First-principles data

With PBEsol+DMFT, we obtain for CoAg7 in Fm-3m (on the lattice of CoPd7) a γel of 49.376 mJ/(mol K²). With PBEsol+DMFT, we obtain for monoclinic In3TiCu2O6 in C2/m a γel of 33.25 mJ/(mol K²).